r²SCAN + SOC gives n-type carriers in weberite-type Y3TaO7 [C2221, no. 20] a Seebeck coefficient at 900 K (doping 1e+18 per cm³) of -743 μV/K, a Seebeck coefficient at 900 K (doping 1e+19 per cm³) of -545 μV/K, a Seebeck coefficient at 900 K (doping 1e+20 per cm³) of -348 μV/K and a Seebeck coefficient at 900 K (doping 1e+21 per cm³) of -158 μV/K.

HSE06 + SOC gives p-type transport in C14H16N2O8Zn [P-1, no. 2] a Seebeck coefficient at 900 K (doping 1e+18 per cm³) of 760 μV/K, a Seebeck coefficient at 900 K (doping 1e+19 per cm³) of 562 μV/K, a Seebeck coefficient at 900 K (doping 1e+20 per cm³) of 363 μV/K and a Seebeck coefficient at 900 K (doping 1e+21 per cm³) of 159 μV/K.

HSE06 + SOC gives n-type carriers in davidlloydite (Zn3(AsO4)2·4H2O) a Seebeck coefficient at 900 K (doping 1e+18 per cm³) of -529 μV/K, a Seebeck coefficient at 900 K (doping 1e+19 per cm³) of -332 μV/K and a Seebeck coefficient at 900 K (doping 1e+20 per cm³) of -152 μV/K.

r²SCAN + SOC gives n-type carriers in Ca5Ta4O15 [P-3m1, no. 164] a Seebeck coefficient at 900 K (doping 1e+18 per cm³) of -731 μV/K, a Seebeck coefficient at 900 K (doping 1e+19 per cm³) of -533 μV/K, a Seebeck coefficient at 900 K (doping 1e+20 per cm³) of -338 μV/K and a Seebeck coefficient at 900 K (doping 1e+21 per cm³) of -160 μV/K.

r²SCAN + SOC predicts that n-type carriers in Ti3Ni4Sb4 [I-42m, no. 121] (remark: The undoped crystal's own electrons and holes change the coefficient by 10 μV/K or more up to 10¹⁸ per cm³ at 600 K and up to 10¹⁹ at 900 K, and the second set's often at heavier doping and lower temperature too. Those values hang on the gap, and on giving electrons and holes the same relaxation time. HSE06 gives these bands a gap of 0.81 eV) has a Seebeck coefficient at 900 K (doping 1e+18 per cm³) of -105 μV/K, a Seebeck coefficient at 900 K (doping 1e+19 per cm³) of -312 μV/K, a Seebeck coefficient at 900 K (doping 1e+20 per cm³) of -352 μV/K and a Seebeck coefficient at 900 K (doping 1e+21 per cm³) of -176 μV/K.

r²SCAN + SOC predicts that n-type carriers in HgCd3Te4 [I-42m, no. 121] (remark: The undoped crystal's own electrons and holes change the coefficient by 10 μV/K or more up to 10¹⁸ per cm³ at 900 K, and the second set's often at heavier doping and lower temperature too. Those values hang on the gap, and on giving electrons and holes the same relaxation time. r2SCAN usually makes a gap too narrow. HSE06 gives these bands a gap of 0.87 eV) has a Seebeck coefficient at 900 K (doping 1e+18 per cm³) of -256 μV/K and a Seebeck coefficient at 900 K (doping 1e+19 per cm³) of -139 μV/K.

HSE06 + SOC predicts that holes in SnGe2Si [I-42d] has a Seebeck coefficient at 900 K (doping 1e+18 per cm³) of 499 μV/K, a Seebeck coefficient at 900 K (doping 1e+19 per cm³) of 399 μV/K, a Seebeck coefficient at 900 K (doping 1e+20 per cm³) of 218 μV/K and a Seebeck coefficient at 900 K (doping 1e+21 per cm³) of 86 μV/K.

r²SCAN + SOC predicts that p-type transport in Ag2HgGeTe2S2 [C2, no. 5] (remark: The undoped crystal's own electrons and holes change the coefficient by 10 μV/K or more up to 10¹⁹ per cm³ at 600 K and up to 10²⁰ at 900 K, and the second set's often at heavier doping and lower temperature too. Those values, of which some even have their sign reversed, hang on the gap, and on giving electrons and holes the same relaxation time. r2SCAN usually makes a gap too narrow. HSE06 gives these bands a gap of 0.75 eV) has a Seebeck coefficient at 900 K (doping 1e+18 per cm³) of -138 μV/K, a Seebeck coefficient at 900 K (doping 1e+19 per cm³) of 94 μV/K, a Seebeck coefficient at 900 K (doping 1e+20 per cm³) of 318 μV/K and a Seebeck coefficient at 900 K (doping 1e+21 per cm³) of 152 μV/K.

HSE06 + SOC gives n-type carriers in Cu2MgRh4S8 [R-3m, no. 166] a Seebeck coefficient at 900 K (doping 1e+18 per cm³) of -500 μV/K, a Seebeck coefficient at 900 K (doping 1e+19 per cm³) of -440 μV/K, a Seebeck coefficient at 900 K (doping 1e+20 per cm³) of -251 μV/K and a Seebeck coefficient at 900 K (doping 1e+21 per cm³) of -88 μV/K.

HSE06 + SOC predicts that p-type transport in Ca3In2P4 [Pnnm, no. 58] has a Seebeck coefficient at 900 K (doping 1e+18 per cm³) of 570 μV/K, a Seebeck coefficient at 900 K (doping 1e+19 per cm³) of 376 μV/K, a Seebeck coefficient at 900 K (doping 1e+20 per cm³) of 204 μV/K and a Seebeck coefficient at 900 K (doping 1e+21 per cm³) of 90 μV/K.

r²SCAN + SOC gives n-type carriers in CuNiSbS3 [P212121, no. 19] (remark: The undoped crystal's own electrons and holes change the coefficient by 10 μV/K or more up to 10¹⁹ per cm³ at 600 K and up to 10²⁰ at 900 K, and the second set's often at heavier doping and lower temperature too. Those values, of which some even have their sign reversed, hang on the gap, and on giving electrons and holes the same relaxation time. r2SCAN usually makes a gap too narrow) a Seebeck coefficient at 900 K (doping 1e+20 per cm³) of -284 μV/K and a Seebeck coefficient at 900 K (doping 1e+21 per cm³) of -167 μV/K.

HSE06 + SOC gives p-type transport in alpha-sodium aluminium hydride a Seebeck coefficient at 900 K (doping 1e+18 per cm³) of 851 μV/K, a Seebeck coefficient at 900 K (doping 1e+19 per cm³) of 653 μV/K, a Seebeck coefficient at 900 K (doping 1e+20 per cm³) of 454 μV/K and a Seebeck coefficient at 900 K (doping 1e+21 per cm³) of 256 μV/K.

HSE06 + SOC gives electrons in SrB2O4 [P21/c] a Seebeck coefficient at 900 K (doping 1e+18 per cm³) of -693 μV/K, a Seebeck coefficient at 900 K (doping 1e+19 per cm³) of -496 μV/K, a Seebeck coefficient at 900 K (doping 1e+20 per cm³) of -306 μV/K and a Seebeck coefficient at 900 K (doping 1e+21 per cm³) of -146 μV/K.

r²SCAN + SOC gives p-type transport in SrBiO3 [C2/m, no. 12] (remark: The undoped crystal's own electrons and holes change the coefficient by 10 μV/K or more up to 10¹⁸ per cm³ at 600 K and up to 10¹⁹ at 900 K, and the second set's often at heavier doping and lower temperature too. Those values, of which some even have their sign reversed, hang on the gap, and on giving electrons and holes the same relaxation time. r2SCAN usually makes a gap too narrow. HSE06 gives these bands a gap of 0.97 eV) a Seebeck coefficient at 900 K (doping 1e+18 per cm³) of -89 μV/K, a Seebeck coefficient at 900 K (doping 1e+19 per cm³) of 242 μV/K, a Seebeck coefficient at 900 K (doping 1e+20 per cm³) of 336 μV/K and a Seebeck coefficient at 900 K (doping 1e+21 per cm³) of 146 μV/K.

r²SCAN + SOC gives n-type carriers in NbSe2Br2 [C2/m, no. 12] (remark: The undoped crystal's own electrons and holes change the coefficient by 10 μV/K or more up to 10¹⁸ per cm³ at 900 K, and the second set's often at heavier doping and lower temperature too. Those values hang on the gap, and on giving electrons and holes the same relaxation time. r2SCAN usually makes a gap too narrow. HSE06 gives these bands a gap of 1.73 eV) a Seebeck coefficient at 900 K (doping 1e+18 per cm³) of -540 μV/K, a Seebeck coefficient at 900 K (doping 1e+19 per cm³) of -557 μV/K, a Seebeck coefficient at 900 K (doping 1e+20 per cm³) of -365 μV/K and a Seebeck coefficient at 900 K (doping 1e+21 per cm³) of -162 μV/K.

r²SCAN + SOC gives p-type transport in Ca2GaNbO6 [C2/m, no. 12] a Seebeck coefficient at 900 K (doping 1e+18 per cm³) of 818 μV/K, a Seebeck coefficient at 900 K (doping 1e+19 per cm³) of 620 μV/K, a Seebeck coefficient at 900 K (doping 1e+20 per cm³) of 424 μV/K and a Seebeck coefficient at 900 K (doping 1e+21 per cm³) of 239 μV/K.

r²SCAN + SOC gives p-type transport in 4M-yttrium selenide fluoride a Seebeck coefficient at 900 K (doping 1e+18 per cm³) of 613 μV/K, a Seebeck coefficient at 900 K (doping 1e+19 per cm³) of 416 μV/K, a Seebeck coefficient at 900 K (doping 1e+20 per cm³) of 225 μV/K and a Seebeck coefficient at 900 K (doping 1e+21 per cm³) of 88 μV/K.

r²SCAN + SOC gives electrons in Au3NbTe4 [P-43m] (remark: The undoped crystal's own electrons and holes change the coefficient by 10 μV/K or more up to 10¹⁸ per cm³ at 900 K, and the second set's often at heavier doping and lower temperature too. Those values hang on the gap, and on giving electrons and holes the same relaxation time. r2SCAN usually makes a gap too narrow. HSE06 gives these bands a gap of 1.46 eV) a Seebeck coefficient at 900 K (doping 1e+18 per cm³) of -335 μV/K, a Seebeck coefficient at 900 K (doping 1e+19 per cm³) of -601 μV/K, a Seebeck coefficient at 900 K (doping 1e+20 per cm³) of -411 μV/K and a Seebeck coefficient at 900 K (doping 1e+21 per cm³) of -213 μV/K.

HSE06 + SOC gives holes in Cu2GaAlTe4 [I-4] a Seebeck coefficient at 900 K (doping 1e+18 per cm³) of 605 μV/K, a Seebeck coefficient at 900 K (doping 1e+19 per cm³) of 408 μV/K, a Seebeck coefficient at 900 K (doping 1e+20 per cm³) of 222 μV/K and a Seebeck coefficient at 900 K (doping 1e+21 per cm³) of 90 μV/K.

HSE06 + SOC predicts that holes in Ag2MgSiS4 [I-4] has a Seebeck coefficient at 900 K (doping 1e+18 per cm³) of 787 μV/K, a Seebeck coefficient at 900 K (doping 1e+19 per cm³) of 589 μV/K, a Seebeck coefficient at 900 K (doping 1e+20 per cm³) of 391 μV/K and a Seebeck coefficient at 900 K (doping 1e+21 per cm³) of 197 μV/K.

r²SCAN + SOC gives n-type carriers in TlSbP2S6 [P21, no. 4] a Seebeck coefficient at 900 K (doping 1e+18 per cm³) of -729 μV/K, a Seebeck coefficient at 900 K (doping 1e+19 per cm³) of -531 μV/K, a Seebeck coefficient at 900 K (doping 1e+20 per cm³) of -334 μV/K and a Seebeck coefficient at 900 K (doping 1e+21 per cm³) of -146 μV/K.

HSE06 + SOC gives p-type transport in Ca5Si2N6 [C2/c, no. 15] a Seebeck coefficient at 900 K (doping 1e+18 per cm³) of 701 μV/K, a Seebeck coefficient at 900 K (doping 1e+19 per cm³) of 503 μV/K, a Seebeck coefficient at 900 K (doping 1e+20 per cm³) of 307 μV/K and a Seebeck coefficient at 900 K (doping 1e+21 per cm³) of 128 μV/K.

HSE06 + SOC predicts that n-type carriers in InGeTe3 [P-31m, no. 162] has a Seebeck coefficient at 900 K (doping 1e+18 per cm³) of -428 μV/K, a Seebeck coefficient at 900 K (doping 1e+19 per cm³) of -435 μV/K, a Seebeck coefficient at 900 K (doping 1e+20 per cm³) of -246 μV/K and a Seebeck coefficient at 900 K (doping 1e+21 per cm³) of -82 μV/K.

r²SCAN + SOC predicts that p-type transport in CuC4ONH7Cl [C2/m, no. 12] (remark: The holes are so heavy that they may hop rather than move in bands, which the calculation assumes) has a Seebeck coefficient at 900 K (doping 1e+18 per cm³) of 785 μV/K, a Seebeck coefficient at 900 K (doping 1e+19 per cm³) of 586 μV/K, a Seebeck coefficient at 900 K (doping 1e+20 per cm³) of 387 μV/K and a Seebeck coefficient at 900 K (doping 1e+21 per cm³) of 182 μV/K.